Calculated properties

Crystal & Space group & Case & Theory & Remark & Result \\
\hline
monoclinic AgSbS$_{2}$ (silver antimony sulfide) & P2/c & - & r2SCAN meta-GGA & - & silver 4d occupation number per atom 9.9; centroid of the occupied Ag 4d PDOS (E$_{VBM}$ = 0) -3.20 eV; antimony 5s occupation number per atom 1.8; centroid of the occupied Sb 5s PDOS (E$_{VBM}$ = 0) -8.66 eV; antimony 5p occupation number per atom 2.4; sulfur 3p occupation number per atom 4.7 \\
cubic Cs$_{2}$CuAmBr$_{6}$ & Fm-3m & - & r²SCAN+rVV10 & - & absolute local spin moment on Cu including SOC 0.16 μB; absolute local spin moment on Am including SOC 5.83 μB; net spin magnetisation including spin-orbit coupling 5.85 μB per formula unit \\
tetragonal ordered Cs$_{0.5}$Rb$_{0.5}$CaAs & P4mm & - & r2SCAN meta-GGA & - & ε(0) 11 \\
monoclinic Sr$_{3}$GaSb$_{3}$ & P2$_{1}$/c & - & r²SCAN+rVV10 & - & 11 component of the elastic stiffness tensor in Voigt notation 65.9 GPa; 12 component of the elastic stiffness tensor in Voigt notation 26.1 GPa; 13 component of the elastic stiffness tensor in Voigt notation 24.3 GPa; 22 component of the elastic stiffness tensor in Voigt notation 69.5 GPa; 23 component of the elastic stiffness tensor in Voigt notation 22.7 GPa; 33 component of the elastic stiffness tensor in Voigt notation 72.0 GPa \\
film of hexagonal lanthanum(0001) on silver gallium telluride (101) & - & - & r²SCAN+rVV10 & - & shortest interfacial contact distance 3.03 angstrom; interfacial dipole shift -0.94 eV \\
monoclinic ordered Ba$_{1.5}$Sr$_{0.5}$HfS$_{4}$ & C2 & - & PET-OMat-S (machine-learned potential) & - & softest optical mode frequency at q = 0 (negative if unstable) 45.93 1/cm \\
cubic V$_{6}$CoRh & Pm-3 & - & r2SCAN meta-GGA & - & 11 component of the elastic stiffness tensor in Voigt notation 428 GPa; 12 component of the elastic stiffness tensor in Voigt notation 119 GPa; 44 component of the elastic stiffness tensor in Voigt notation 94.0 GPa \\
double perovskite Ca2FeWO6 & P21/c & neutral Fe vacancy, Fe-rich & r²SCAN+U & - & ΔM$_{net}$ 4 μB \\
triclinic Cu$_{2}$Br$_{13}$ & P-1 & - & HSE06 hybrid DFT & - & maximum absolute site-projected moment within Cu spheres 0.30 μB \\
type-II clathrate germanium & - & hole-type charge carriers & r²SCAN + SOC & The undoped crystal's own electrons and holes change the coefficient by 10 μV/K or more up to 10¹⁸ per cm³ at 900 K, and the second set's often at heavier doping and lower temperature too. Those values hang on the gap, and on giving electrons and holes the same relaxation time. r2SCAN usually makes a gap too narrow. In the DFT code and without spin-orbit coupling, HSE06 gives these bands a gap of 1.43 eV & Seebeck coefficient α for a doping density of 1e+18/cm³ at 600 K 675 μV K⁻¹; Seebeck coefficient α for a doping density of 1e+19/cm³ at 600 K 477 μV K⁻¹; Seebeck coefficient α for a doping density of 1e+20/cm³ at 600 K 284 μV K⁻¹; Seebeck coefficient α for a doping density of 1e+21/cm³ at 600 K 122 μV K⁻¹ \\
trigonal Zn$_{2}$Ti$_{3}$O$_{8}$ & P3 & - & r2SCAN meta-GGA & - & cell volume per atom 14 A^3/atom \\
YMn7O12 & Im-3 & (110) surface, ending in 2 O over O & r2SCAN meta-GGA & - & mean surface excess energy per unit area 1.12 J/m2; tensile surface stress averaged over both faces and all in-plane directions 3.6 N/m \\
trigonal Ba$_{3}$BiTe$_{2}$O$_{9}$ & P-3m1 & - & r2SCAN meta-GGA & - & Fermi-level density of states 0.10 per eV per atom \\
film of YGe(001) on AlGaN$_{2}$(010) [wurtzite (10-10)] & - & - & r²SCAN+rVV10 & this method failed a lab check: work of separation & interface separation energy 2.47 J/m2 \\
monoclinic C$_{6}$H$_{20}$Cl$_{2}$N$_{4}$O$_{4}$S & C2/c & - & r²SCAN+rVV10 & - & carbon 2p occupation number per atom 3.0; centroid of the occupied C 2p PDOS (E$_{VBM}$ = 0) -5.45 eV; hydrogen 1s occupation number per atom 0.6; centroid of the occupied H 1s PDOS (E$_{VBM}$ = 0) -5.76 eV; oxygen 2p occupation number per atom 4.9; centroid of the occupied O 2p PDOS (E$_{VBM}$ = 0) -2.27 eV \\
film of scandium dodecaboride (111) on aluminum nitride (10-10), coincidence cell 2 & - & - & r²SCAN+rVV10 & - & shortest interfacial contact distance 1.51 angstrom \\